Simulation summary

DFT (r2SCAN) predicts that BaLa2Zn3 (P4/mmm) has a cell volume V of 171.8 Å³, a number of atoms in the cell of 6 and a volume per atom of 28.64 Å³.
MACE-MPA-0 (machine-learned potential) predicts that HfTa3Si3Ge (Pm) has a unit cell volume of 127.3 Å³ and a number of atoms in the cell of 8.
DFT-PBE predicts that chalcopyrite copper iron sulfide has a cell volume V of 287.4 Å³, a number of atoms in the cell of 16 and a volume per atom of 17.96 Å³.
DFT-PBEsol gives Ru2Co11NiZn2 (I4/mmm) a volume of the unit cell of 348.1 Å³ and a number of atoms in the cell of 32.
DFT (r2SCAN) predicts that PdAu (Pm-3m) has a unit cell volume (Z = 1) of 32.67 Å³.
DFT (r2SCAN) predicts that ZrAsP (P4/nmm) has a cell volume of 107.3 Å³, a number of formula units Z of 2 and a volume per atom of 17.89 Å³.
DFT-PBE predicts that wurtzite CdTe (P63mc) has a unit-cell volume (Z = 2) of 143.6 Å³.
DFT (r2SCAN) predicts that eta-Hf3N2 has a conventional cell volume (hexagonal axes) of 207.9 Å³ and a number of formula units Z of 3.
r2SCAN+rVV10 gives RbRuH2Cl8 (P-1) a conventional cell volume of 276.0 Å³ and a number of formula units Z of 1.
DFT-PBEsol predicts that ScHf2N2 (Immm) has a cell volume (Z = 2) of 137.5 Å³ and a volume per atom of 13.75 Å³.
DFT-PBEsol gives YZn3 (Pnma) a unit cell volume of 280.7 Å³ and a number of formula units Z of 4.
DFT-PBEsol predicts that PdSe2 (Pa-3) has a conventional cell volume (Z = 4) of 232.7 Å³ and a volume per atom of 19.39 Å³.